DFT results

HSE06 run on Ru3Al2Si3 in #2, Al_Si, site 2i at 0.46 0.58 0.65 finished: acceptor ionization energy (0/-1) = 0.00 eV, (0/-1) acceptor level below the conduction band = 0.60 eV
r2SCAN with spin–orbit coupling run on NiVTe in #164 finished: local orbital moment on V for spin quantisation along the c axis = -0.005 μ_B
PBE+U run on NiSO4 in #63 finished: formation energy per atom = -1.6 eV/atom; vs expt.: formation enthalpy = -213 kcal/mol (298 K, dissociation pressure)
r2SCAN run on LiSrPO4 in #169, at 600 K finished: frequency at 50% cumulative lattice thermal conductivity = 45 cm⁻¹, frequency at 90% cumulative lattice thermal conductivity = 170 cm⁻¹
r2SCAN run on ErO(OH) in P21/m finished: 46 component of the elastic stiffness tensor in Voigt notation = 13.2 GPa
r2SCAN+rVV10 run on Cu2ZnSnTe2Se2 in C2 finished: formation energy per atom = -0.3 eV/atom
r2SCAN with spin–orbit coupling run on K2MgF4 in I4/mmm, electrons finished: Seebeck coefficient at 300 K and a carrier concentration of 1e+18 cm⁻³ = -422 μV/K, Seebeck coefficient at 300 K and a carrier concentration of 1e+19 cm⁻³ = -229 μV/K, Seebeck coefficient at 300 K and a carrier concentration of 1e+20 cm⁻³ = -77 μV/K
TASK run on InAl2P2Sb in Cm (remark: doubtful) finished: harmonic average of the effective mass of holes over crystal directions = 0.276 mₑ